non-crystalline In0.52Sn0.28Zn0.2O1.54; r2SCAN+rVV10 (remark: a learned potential made the glass); constant-volume specific heat (harmonic approximation, 100 K) 0.172 J/g·K; constant-volume specific heat (harmonic approximation, 150 K) 0.248 J/g·K; constant-volume specific heat (harmonic approximation, 200 K) 0.307 J/g·K; constant-volume specific heat (harmonic approximation, 250 K) 0.350 J/g·K; constant-volume specific heat (harmonic approximation, 300 K) 0.381 J/g·K; constant-volume specific heat (harmonic approximation, 400 K) 0.419 J/g·K